DFT results

According to r2SCAN+rVV10, Ba2KP [R3m] has a net magnetization of 0.040 T and a Fermi-level spin polarization of 41 %.
According to r2SCAN+U+rVV10, Rb2CuMnCl5 [Cmc21] has a net magnetization of 0.25 T.
At the r2SCAN meta-GGA level, Ir3Ni7 [C2/m] shows a net magnetization of 0.79 T and a Fermi-level spin polarization of -56 %.
At the r2SCAN meta-GGA level, Ra2AmOsO6 [Fm-3m] shows a net magnetization of 0.22 T and a Fermi-level spin polarization of 100 %.
According to r2SCAN+U, Mn2Ag5F12 [C2/m] has a net magnetization of 0.30 T.
According to r2SCAN+rVV10, Cr4AlAgTe8 [F-43m] has a net magnetization of 0.37 T.
At the r2SCAN meta-GGA level, TcSr2H6 [Fm-3m] shows a net magnetization of 0.10 T.
According to r2SCAN+rVV10, ZrU3Rb3S8 [R-3m] has a net magnetization of 0.24 T and a Fermi-level spin polarization of 92 %.
According to r2SCAN meta-GGA, CrMg3H7 [Cmcm] has a net magnetization of 0.12 T and a Fermi-level spin polarization of -100 %.
According to r2SCAN meta-GGA, GaNi12Cr3 [P4/mmm] has a net magnetization of 0.38 T and a Fermi-level spin polarization of 84 %.
At the r2SCAN meta-GGA level, PuYLi2F8 [I-4] shows a net magnetization of 0.39 T.
According to r2SCAN meta-GGA, Li6Eu2P5 [I4/mmm] has a net magnetization of 0.68 T and a Fermi-level spin polarization of 57 %.